Calculated properties

r²SCAN+rVV10 predicts that NbPdS3 (space group R-3) has a volume of 20.6 Å³/atom.